Task: estimate the r²SCAN result for W2TaAl [P42/mmc].
Answer: phonon-limited in-plane resistivity ρ_ab at 300 K 61.04 μΩ cm, phonon resistivity ρ_ph parallel to c at T = 300 K 46.62 μΩ cm, electron-phonon coupling constant λ 0.373 and electron mean free path λ (300 K) 6.306 nm

Task: estimate the r²SCAN result for YPd5Ge [P4/mmm].
Answer: phonon-limited in-plane resistivity ρ_ab at 300 K 5.966 μΩ cm, phonon resistivity ρ_ph parallel to c at T = 300 K 6.851 μΩ cm, electron-phonon coupling constant λ 0.079 and electron mean free path λ (300 K) 46.02 nm